First-principles data

ordered AlSe0.5S0.5 (R3m) | rev-vdW-DF2 | average electron effective mass 0.46 m_e